First-principles data

formula  symmetry  functional  result
Ag2 Ba1 Se4 Si1  #23  HSE06  cell volume V (16 atoms) 424.6 Å³
Al1 Ga1 N3 Sc1  #44  revPBE  cell volume V 121.7 Å³; number of formula units Z 2
A15 Nb3Sb  -  PBE  cell volume V 148.1 Å³; number of atoms in the cell 8
Hf1 O4 Si1  #119  PBEsol  cell volume V (12 atoms) 135.2 Å³; volume per atom 11.27 Å³